Calculated properties

When BiGeTe3 (P-31m) (at 600 K) is calculated with r2SCAN+rVV10, the median speed (heat carriers along the worst direction) is 0.83 km/s and the median lifetime (heat carriers along the worst direction) is 26 ps.